Calculated properties

At the r2SCAN level, glassy Ta₀.₅₅Hf₀.₄₅O₂.₂₇₅ (remark: a learned potential made the glass) shows an ε(0) of 18.564.